{"formula": "WMnB8", "sg": "P2/m, #10", "xc": "PBEsol", "unit cell volume (10 atoms) [Å³]": 78.60, "volume per atom [Å³]": 7.860}
{"formula": "MgIrBe", "sg": "Pnma, #62", "xc": "PBE", "cell volume V (Z = 4) [Å³]": 165.2}
{"formula": "CuSc8Al7F48", "sg": "P-1, #2", "xc": "r2SCAN", "cell volume [Å³]": 846.1, "number of formula units Z": 1}
{"formula": "HoHfTa3C5", "sg": "Cm, #8", "xc": "PBE", "unit cell volume [Å³]": 242.4, "number of atoms in the cell": 20}